DFT (r2SCAN) predicts that the Ca-Au-Ga compound CaAu5Ga2 [Immm] has an average Bader charge of Ca of 1.50 e, an average Bader charge of Au of -0.55 e and an average Bader charge of Ga of 0.62 e.
DFT (r2SCAN) predicts that the sodium lithium fluoride NaLi4F6 [Cmcm] has a closest Li–F contact distance of 1.91 Å and a closest Na–F contact distance of 2.24 Å.
DFT (r2SCAN) predicts that PdRhLa2As2O2 [P-4m2] has a Pd 4d orbital occupancy per atom of 9.2, an E_F-referenced center of mass of the occupied Pd 4d partial DOS of -3.97 eV, an As 4s orbital occupancy per atom of 1.6, an E_F-referenced center of mass of the occupied As 4s partial DOS of -11.89 eV, an As 4p orbital occupancy per atom of 3.5 and an E_F-referenced center of mass of the occupied As 4p partial DOS of -3.97 eV.
hybrid DFT (HSE06) gives the (010) surface of YWO4 [Cmmm] (6.9 Å film) (remark: doubtful: it includes the strain energy of another functional's geometry) a specific surface energy of 0.63 J/m².